r2SCAN+U run on LuUO4 (R-3m) finished: energy above the convex hull = 33 meV atom⁻¹, density = 10.54 g/cm^3
r2SCAN meta-GGA run on UGeTe (I4/mmm) finished: energy above the convex hull = 40 meV atom⁻¹, atomization energy per atom = 4.63 eV/atom, density = 9.48 g/cm^3, formation enthalpy with spin-orbit coupling = -0.761 eV/atom [measured: density = 9.81 g/cm³ (tetragonal, X-ray density)]
r2SCAN meta-GGA run on BiNdCa2O6 (R3, rhombohedral) (remark: 4f levels left out) finished: energy above the convex hull = 25 meV atom⁻¹, density = 5.88 g/cm^3, formation enthalpy with spin-orbit coupling = -2.546 eV/atom
r2SCAN+rVV10 run on SnAg2TeSe2 (Cmc2_1, orthorhombic) finished: energy above the convex hull = 61 meV atom⁻¹, atomization energy per atom = 3.15 eV/atom, density = 5.88 g/cm^3, formation enthalpy with spin-orbit coupling = -0.197 eV/atom
r2SCAN+rVV10 run on ordered W0.75Mo0.25SeS (P3m1, trigonal) finished: energy above the convex hull = 14 meV atom⁻¹, atomization energy per atom = 5.31 eV/atom, density = 7.81 g/cm^3, formation enthalpy with spin-orbit coupling = -0.768 eV/atom
r2SCAN+rVV10 run on MnYSrSe4 (P2_1/m, monoclinic) finished: energy above the convex hull = 102 meV atom⁻¹, atomization energy per atom = 4.60 eV/atom, density = 5.17 g/cm^3
r2SCAN+rVV10 run on RaAsH (R3m) finished: energy above the convex hull = 0.0 meV atom⁻¹, atomization energy per atom = 3.18 eV/atom, density = 5.92 g/cm^3, formation enthalpy with spin-orbit coupling = -0.824 eV/atom
r2SCAN+rVV10 run on Cs2Tl2SnBr6 (C2/m) finished: energy above the convex hull = 65 meV atom⁻¹, atomization energy per atom = 2.97 eV/atom, density = 4.83 g/cm^3, formation enthalpy with spin-orbit coupling = -1.239 eV/atom
r2SCAN+rVV10 run on RbKMnSe2S (C2/m) finished: energy above the convex hull = 117 meV atom⁻¹, atomization energy per atom = 3.33 eV/atom, density = 3.45 g/cm^3
r2SCAN+U run on Nb4Ta4Mn4MgO24 (P2, monoclinic) finished: energy above the convex hull = 64 meV atom⁻¹, density = 6.57 g/cm^3, formation enthalpy with spin-orbit coupling = -2.847 eV/atom
r2SCAN+rVV10 run on ZrAgRbBr6 (P-31c, trigonal) finished: energy above the convex hull = 54 meV atom⁻¹, atomization energy per atom = 3.51 eV/atom, density = 4.01 g/cm^3
r2SCAN meta-GGA run on Sn3PS4F3 (R3, rhombohedral) finished: energy above the convex hull = 49 meV atom⁻¹, atomization energy per atom = 3.71 eV/atom, density = 3.33 g/cm^3, formation enthalpy with spin-orbit coupling = -1.187 eV/atom